First-principles data

r2SCAN meta-GGA run on Sr2NiN2 (space group I4/mmm) (remark: the magnetic order is undecided) finished: total magnetic moment = 0.00 μB/formula unit
r2SCAN meta-GGA run on Pd2AlO6 (space group P2/m) finished: total spin moment = 0.89 μB per formula unit
r2SCAN meta-GGA run on Ra2Pd2AgTl (space group Cm) finished: magnetic moment = 0.00 μB per formula unit
DFT (PBE) run on Mg4PdO5 (space group C2/m) finished: magnetic moment = 0.00 μB/formula unit
DFT (PBEsol) run on Nb2FeCo2 (space group Immm) (remark: another spin order may be lower) finished: net magnetic moment per formula unit = 1.85 μB
r2SCAN meta-GGA run on Sc3As2 (space group Pnma) (remark: the magnetic order is undecided) finished: magnetic moment = 0.84 μB per formula unit
r2SCAN+rVV10 run on Bi2Ni2S5 (space group P-3) (remark: the magnetic order is undecided) finished: magnetic moment per formula unit = 0.57 μB
HISS run on FeCo3Cu2 (space group P2/m) (remark: another spin order may be lower) finished: total spin moment = 9.00 μB per formula unit
HSE06 hybrid DFT run on ZrSnTe3 (space group P21/m) finished: net magnetic moment = 0.00 μB per formula unit
r2SCAN meta-GGA run on LaRhPdSnSb (space group P4/nmm) finished: magnetic moment = 0.41 μB/formula unit
r2SCAN meta-GGA run on WCr2Ga (space group P4/mmm) finished: total spin moment = 2.87 μB per formula unit
DFT (PBEsol) run on MnCo3 (space group R-3m) finished: magnetic moment = 7.81 μB/formula unit
r2SCAN+rVV10 run on CaMg2Mn2(CN2)5 (space group C2/m) finished: total spin moment = 0.00 μB/formula unit
r2SCAN meta-GGA run on Ba3SiO5 (space group I4/mcm) finished: magnetic moment = 0.00 μB/formula unit
r2SCAN meta-GGA run on AlHfVO6 (space group P212121) finished: magnetic moment = 0.00 μB/formula unit
PBEsol+SOC run on double perovskite La2FeCoO6 (space group R-3) finished: magnetic moment = 4.99 μB/formula unit
HSE06 hybrid DFT run on CoGa2SSe3 (space group P1) (remark: not the ground state) finished: magnetic moment = 3.00 μB per formula unit
r2SCAN+U run on Ba2NiTeO6 (space group Fm-3m) finished: net moment = 0.00 μB per formula unit
r2SCAN+U+rVV10 run on CuMnF5 (space group C2/c) finished: net magnetic moment = 0.00 μB/formula unit
r2SCAN+rVV10 run on NiIn24Si11S36 (space group P1) (remark: the magnetic order is undecided) finished: magnetic moment = 2.00 μB per formula unit
r2SCAN+rVV10 run on RbBi2F7 (space group P-3m1) finished: total spin moment = 0.00 μB/formula unit
HSE06 hybrid DFT run on FeCoPt6Cu8 (space group P-1) (remark: another spin order may be lower) finished: magnetic moment = 5.73 μB/formula unit
r2SCAN+rVV10 run on NiO(OH) (space group Pmn2_1) finished: net moment = 1.0 μB per formula unit
r2SCAN meta-GGA run on UAsS (space group I4/mmm) (remark: the magnetic order is undecided) finished: total spin moment = 2.59 μB per formula unit